DFT results

Calculations on monoclinic Y4Mo2Al3C3 (space group C2/c) with DFT (r2SCAN) yield a unit-cell volume (48 atoms) of 852.0 Å³. Calculations on Heusler Mn2VAl (space group Fm-3m) with r2SCAN+rVV10 yield a unit-cell volume of 219.5 Å³ and a number of atoms in the cell of 16. Calculations on orthorhombic V2O5 (space group Cmmm) with DFT (PBE) yield a unit-cell volume (14 atoms) of 163.8 Å³. Calculations on body-centered cubic Ni with DFT (PBEsol) yield a unit-cell volume (2 atoms) of 20.91 Å³. Calculations on monoclinic Cu7Al (space group P2/m) with DFT (PBE) yield a unit-cell volume of 98.63 Å³ and a number of atoms in the cell of 8. Calculations on monoclinic Y2MgO4 (space group P21/m) with DFT (r2SCAN) yield a unit-cell volume of 175.1 Å³ and a number of atoms in the cell of 14. With PET-MAD-S 1.6 (machine-learned potential), we obtain for cubic GeSe (space group Pm-3m) a unit-cell volume (2 atoms) of 42.01 Å³. Calculations on monoclinic Ge3Si6C (space group Cm) with DFT (PBEsol) yield a unit-cell volume (Z = 2) of 375.8 Å³. Calculations on trigonal NaK2I3 (space group P-3m1) with DFT (r2SCAN) yield a unit-cell volume of 244.5 Å³ and a number of formula units Z of 1. Calculations on Ba6NiCu (space group P-31c) with vdW-DF2 yield a unit-cell volume of 790.3 Å³, a number of formula units Z of 2 and a volume per atom of 49.39 Å³. Calculations on tetragonal Yb2Mo3O12 (space group P-421m) with DFT (r2SCAN) yield a unit-cell volume of 555.2 Å³ and a number of formula units Z of 2. With DFT (PBEsol), we obtain for orthorhombic LiCuZn4 (space group Amm2) a unit-cell volume (Z = 2) of 156.2 Å³. Calculations on cubic CsRb2Bi (space group Fm-3m) with hybrid DFT (HSE06) yield a unit-cell volume (16 atoms) of 760.9 Å³. With hybrid DFT (HSE06), we obtain for orthorhombic Ca2Pd4SiGeP2 (space group Amm2) a unit-cell volume of 346.2 Å³, a number of formula units Z of 2 and a volume per atom of 17.31 Å³. Calculations on tetragonal Sn2TeO7 (space group I-42d) with r2SCAN+rVV10 yield a unit-cell volume (80 atoms) of 926.4 Å³. Calculations on rhombohedral Ni5Ti3O12 (space group R3) with r2SCANh yield a unit-cell volume (hexagonal axes, 60 atoms) of 582.6 Å³ and a volume per atom of 9.710 Å³.